r2SCAN meta-GGA predicts that AgAu₆Zn₂ in P6̄2m has an interband ε2 (3 eV) of 7.2 and an interband ε2 (5 eV) of 4.2. r2SCAN meta-GGA predicts that W₂Mo₅ in C2/m has an interband ε2 (0.5 eV) of 24, an interband ε2 (0.75 eV) of 22, an interband ε2 (1 eV) of 21, an interband ε2 (1.25 eV) of 19, an interband ε2 (1.5 eV) of 20 and an interband ε2 (2 eV) of 30. r2SCAN meta-GGA predicts that Sc₃CSb in Cmmm has an interband ε2 (0.5 eV) of 26, an interband ε2 (0.75 eV) of 24, an interband ε2 (1 eV) of 18, an interband ε2 (1.25 eV) of 13, an interband ε2 (1.5 eV) of 13 and an interband ε2 (2 eV) of 12. r2SCAN meta-GGA predicts that ScMnCoSi₂ in I4̄m2 has an interband ε2 (3 eV) of 13 and an interband ε2 (5 eV) of 9.1.